Q: What does r2SCAN+rVV10 with HSE06 band edges give for 1L-CF/1L-InSe (remark: this method failed a lab check: barrier for holes)?
A: The hole barrier from the bottom layer into the top layer is 2.51 eV.

Task: estimate the r2SCAN+rVV10 with HSE06 band edges result for 1L-SrFI/1L-PtSTe (remark: this method failed a lab check: barrier for holes).
Answer: hole barrier from the bottom layer into the top layer 2.29 eV